Simulation summary

* graphite (C) (P63/mmc): GFN1-xTB (tight binding) unit cell volume (4 atoms) 34.22 Å³, volume per atom 8.555 Å³
* Au2PbGa2 intermetallic (P63/mmc): r²SCAN+rVV10 unit cell volume (Z = 2) 212.1 Å³
* LiMnPd14S16 (P1): r²SCAN volume of the conventional unit cell 561.3 Å³, number of atoms in the cell 32
* iron iridium palladium silicide Fe4IrPdSi2 (P-4m2): GGA-PBEsol cell volume (Z = 1) 96.23 Å³
* ScSnGeSbTe5 (P3m1): rVV10 unit cell volume (9 atoms) 285.7 Å³, volume per atom 31.75 Å³
* TiRh2Al5 intermetallic (Cm): SevenNet-l3i5 (machine-learned potential) volume of the unit cell 238.6 Å³, number of formula units Z 2
* indium aluminum gallium nitride In10AlGaN12 (I-42m): SCAN unit cell volume 705.0 Å³, number of formula units Z 2
* Li2Mg2SbBi (P4mm): GGA-PBEsol unit cell volume (Z = 1) 145.2 Å³